DFT results

Compound & Symmetry & Theory & Theoretical electronic band gap [eV] \\
\hline
rock-salt LaN & Fm-3m, cubic & GW (G0W0@HSE06) & 0.5 \\